Al2BAs3 (P3m1) / r2SCAN meta-GGA / unit-cell volume: 238.5 Å³ / number of formula units Z: 2 / volume per atom: 19.87 Å³
ScCu6Au6 (No. 71) / r2SCAN meta-GGA / unit cell volume (Z = 2): 395.5 Å³